compound & symmetry & functional & V/N [Å³ per atom] \\
\hline
PdRh4La6 & I-42m & r2SCAN & 25.6 \\